DFT results

| formula | symmetry | system | theory | result |
|---|---|---|---|---|
| CsSe2 | C2/c | - | r²SCAN+rVV10 | mean Bader atomic volume of cesium 38.0 Å3; mean Bader atomic volume of selenium 33.8 Å3 |
| Cs2Al2Si3O10 | Fdd2, no. 43 | electron carriers | r²SCAN with spin–orbit coupling | Seebeck coefficient S at T = 900 K and doping concentration 1e+18 cm⁻³ -536 μV K⁻¹; Seebeck coefficient S at T = 900 K and doping concentration 1e+19 cm⁻³ -339 μV K⁻¹; Seebeck coefficient S at T = 900 K and doping concentration 1e+20 cm⁻³ -157 μV K⁻¹ |
| LiSrTl4 | Cmcm, no. 63 | - | r²SCAN | net magnetic moment μ 0.0 μB per atom |
| two-layer pseudowollastonite (calcium metasilicate) | - | F at the O position, 8f site at (0.23, 0.4, 0.39), most favorable growth conditions for the defect | r²SCAN with HSE06 band edges | formation energy at the VBM for charge state +1 -3.15 eV; formation energy at the VBM for charge state 0 2.30 eV; formation energy at the VBM for charge state -1 6.79 eV |